| Compound | Space group | System | Theory | Remark | Result |
|---|---|---|---|---|---|
| Ge3Sb2Se2Te4 | R3m | - | r²SCAN+rVV10 | - | lowest Γ-point phonon frequency excluding acoustic modes (imaginary reported as negative) 28.04 cm-1 |
| Mn2FeGe5 | P-4n2 | 300 K | r2SCAN | - | phonon frequency at which cumulative κ_lat reaches 50% of the total 45 cm-1; phonon frequency at which cumulative κ_lat reaches 90% of the total 187 cm-1 |
| Rb2Li14Hf3O14 | Immm | - | HSE06 | - | calculated band gap 6.4 eV |
| C8H20N14Ni | P-1 | - | r²SCAN+rVV10 | - | net magnetization 0.0 μB per atom |
| Cu2MgSnTe4 | I-4 | - | r²SCAN with spin–orbit coupling | The undoped crystal's own electrons and holes change the coefficient by 10 μV/K or more up to 10¹⁹ per cm³ at 300 K, up to 10²⁰ at 600 K and up to 10²⁰ at 900 K, and the second set's often at heavier doping and lower temperature too. Those values, of which some even have their sign reversed, hang on the gap, and on giving electrons and holes the same relaxation time. r2SCAN usually makes a gap too narrow. HSE06 gives these bands a gap of 0.54 eV | thermoelectric power of the undoped crystal at 300 K -83 μV K⁻¹; thermoelectric power of the undoped crystal at 600 K -60 μV K⁻¹; thermoelectric power of the undoped crystal at 900 K -41 μV K⁻¹ |
| ordered Mg0.75Zn0.25S | P-43m | - | r2SCAN | - | hole effective mass m_h* harmonically averaged over directions 0.638 m0 |
| La3Ni2Zn | P21/c | - | r2SCAN | - | La 5d orbital occupancy per atom 2.5; centre of gravity of the occupied La 5d states with respect to the Fermi energy -1.79 eV; La 4f orbital occupancy per atom 0.2; centre of gravity of the occupied La 4f states with respect to the Fermi energy -1.47 eV; Ni 3d orbital occupancy per atom 8.9; centre of gravity of the occupied Ni 3d states with respect to the Fermi energy -2.01 eV |
| Sr2ZnP2 | Ibam | 300 K | r²SCAN+rVV10 | - | 100 × F_cubic/F_harmonic at classical thermal displacements 19; 100 × τ_4ph⁻¹/τ_total⁻¹ for heat-carrying modes 6; coherence contribution to lattice thermal conductivity in percent 6 |
| Mg2ZnS3 | Cc | - | r²SCAN+rVV10, at 300 K with vibrations | - | phonon-corrected volume V at 300 K from the r2SCAN meta-GGA 21.59 Å3/atom |
| Cmcm TiSi2(010) on P-4m2 AlGaAs2(001) [zincblende (100)] | - | - | r²SCAN+rVV10 | - | minimum interfacial distance 2.53 Å; dipole-induced potential shift at the interface -0.70 eV |
| SrSnTe2 | P4/mmm | - | r²SCAN+rVV10 | - | calculated E_g^dir 0.56 eV; calculated E_g (with SOC) 0.32 eV |
| CaRh4Ge2 | P42/mnm | - | r2SCAN | - | atomic volume 16 Å3/atom |
| Tl2BiPuS4 | P2/m | - | r²SCAN+rVV10 | - | average QTAIM charge of Tl 0.60 e; average QTAIM charge of Bi 1.35 e; average QTAIM charge of Pu 1.81 e; average QTAIM charge of S -1.09 e |
| L21 Pd2HfAl | - | - | r2SCAN | - | bulk elastic modulus 169 GPa |
| C10H17N3O4 | P21 | - | r²SCAN+rVV10 | - | C 2p orbital occupancy per atom 2.6; mean energy of the filled carbon 2p states measured from the valence band edge -4.83 eV; H 1s orbital occupancy per atom 0.6; mean energy of the filled hydrogen 1s states measured from the valence band edge -5.44 eV; O 2p orbital occupancy per atom 4.8; mean energy of the filled oxygen 2p states measured from the valence band edge -2.98 eV |
| Na2MoF8 | P1 | - | r2SCAN | - | V_zz(Mo) 1.90 ×10²¹ V/m²; η_Q(Mo) 0.38; modulus of the molybdenum nuclear quadrupole coupling e²Qq/h 1.01 MHz; highest Mo NQR frequency 0.295 MHz |